[SCAN] Bi4Mg4RbK3 in I4mm: conventional cell volume = 820.6 Å³, number of formula units Z = 2, volume per atom = 34.19 Å³
[r2SCAN+rVV10] Pb5Bi2Po2S6 in P-3m1: conventional cell volume = 426.6 Å³, number of atoms in the cell = 15, volume per atom = 28.44 Å³
[DFT (r2SCAN)] Al3NbTi4 in P4/mmm: unit-cell volume = 131.0 Å³, number of formula units Z = 1
[DFT (r2SCAN)] ScRhCuAu in Pmmm: cell volume (Z = 1) = 60.89 Å³
[r2SCAN+U] RhNiK2O6 in C2/c: conventional cell volume (40 atoms) = 571.6 Å³
[DFT (PBEsol)] GaAuMgSe3 in Cm: volume of the unit cell (12 atoms) = 297.8 Å³, volume per atom = 24.82 Å³
[DFT (r2SCAN)] Cd2Ba in Imma: cell volume (Z = 4) = 382.1 Å³, volume per atom = 31.84 Å³
[hybrid DFT (HSE06)] chalcopyrite SnZnAs2: volume of the conventional unit cell (Z = 4) = 407.3 Å³
[DFT (r2SCAN)] TaZrC2 in P4/mmm: unit cell volume (Z = 1) = 47.88 Å³, volume per atom = 11.97 Å³
[DFT (r2SCAN)] GaCuS2 in Pna21: cell volume V (Z = 4) = 297.8 Å³, volume per atom = 18.61 Å³
[DFT (PBEsol)] TaNi12Si3 in Im-3m: unit cell volume = 344.6 Å³, number of formula units Z = 2, volume per atom = 10.77 Å³
[r2SCAN+rVV10] C4H6N6S3 in C2/c: volume of the unit cell (Z = 4) = 881.9 Å³
[DFT (PBEsol)] Mg2Pd3Si in R-3m: unit cell volume (hexagonal axes, 18 atoms) = 283.7 Å³
[DFT (LDA)] LaAg2Ca in Fm-3m: volume of the unit cell (16 atoms) = 388.5 Å³
[HSEsol] La2In in Cmcm: volume of the unit cell = 390.5 Å³, number of formula units Z = 4, volume per atom = 32.54 Å³
[rev-vdW-DF2] Bi5Sb3C6H12Te10Cl4 in P1: cell volume V (40 atoms) = 905.6 Å³